DFT results

DFT-PBE run on BrOV (R-3, No. 148) finished: density = 3.73 g/cm³, energy above competing phases = 239 meV/atom, cohesive energy = 4.72 eV/atom [observed: BrOV (Pmmn): density 4.53 g/cm³ (X-ray density)]
r2SCAN+rVV10 run on As4Ge2MgZn (I-4, No. 82) finished: density = 4.75 g/cm³, energy above competing phases = 19 meV/atom, cohesive energy = 3.25 eV/atom
DFT-r2SCAN run on Cs2BiInF6 (cesium bismuth indium fluoride) (C2/m, No. 12) finished: density = 4.84 g/cm³, cohesive energy = 3.78 eV/atom
DFT-PBE run on Be2N3P (Imm2, No. 44) finished: density = 3.19 g/cm³, energy above competing phases = 16 meV/atom, cohesive energy = 5.43 eV/atom
DFT-r2SCAN run on Sc-Fe-Pt compound ScFe6Pt6 (C2/m, No. 12) finished: density = 13.77 g/cm³, energy above competing phases = 117 meV/atom, cohesive energy = 5.49 eV/atom, states at Fermi level = 0.48 per eV per atom
DFT-r2SCAN run on K6FeCrS6 (Cm) finished: density = 2.24 g/cm³, energy above competing phases = 6 meV/atom, cohesive energy = 3.44 eV/atom
DFT-r2SCAN run on Li-Ca-Al compound LiCa2Al (Fm-3m, No. 225) finished: density = 1.71 g/cm³, energy above competing phases = -6 meV/atom, cohesive energy = 2.50 eV/atom, states at Fermi level = 0.63 per eV per atom
DFT-PBE run on Ba2Cl2EuI4 (C2/c, No. 15) finished: density = 3.48 g/cm³, energy above competing phases = 58 meV/atom, cohesive energy = 3.53 eV/atom
r2SCAN+rVV10 run on AgGaSiTe4 (I-4, No. 82) finished: density = 5.48 g/cm³, cohesive energy = 3.21 eV/atom
r2SCAN+U run on HoCu3Fe4O12 (holmium copper iron oxide) (Im-3, No. 204) finished: density = 6.43 g/cm³, energy above competing phases = 28 meV/atom
DFT-r2SCAN run on CuO4S (P21/m, No. 11) finished: density = 3.93 g/cm³, energy above competing phases = 9 meV/atom, cohesive energy = 4.25 eV/atom [observed: CuO4S (Pnma): cohesive energy 2385.2 kJ/mol (standard enthalpy of atomisation at 298 K); CuO4S (chalcocyanite, Pnma): density 3.902 g/cm³ (synthetic, from X-ray cell)]
r2SCAN+rVV10 run on CaSbScTe (P4/mmm, No. 123) finished: density = 4.92 g/cm³, energy above competing phases = 132 meV/atom, cohesive energy = 4.33 eV/atom, states at Fermi level = 0.04 per eV per atom
r2SCAN+U run on MnCrO3 (manganese chromium oxide) (Cc, No. 9) finished: density = 5.16 g/cm³, energy above competing phases = 48 meV/atom
r2SCAN+rVV10 run on Hg2Zr3Te8 (mercury zirconium telluride) (R-3m, No. 166) finished: density = 6.56 g/cm³, energy above competing phases = 100 meV/atom, cohesive energy = 3.72 eV/atom, states at Fermi level = 0.10 per eV per atom
DFT-r2SCAN run on Pa-U-Al compound Pa2UAl (P42/mmc, No. 131) finished: density = 13.37 g/cm³, energy above competing phases = 91 meV/atom, cohesive energy = 5.51 eV/atom, states at Fermi level = 1.67 per eV per atom
DFT-r2SCAN run on HNb8P8S8 (Cmmm, No. 65), NSP calculation finished: density = 5.21 g/cm³, cohesive energy = 4.98 eV/atom, states at Fermi level = 0.40 per eV per atom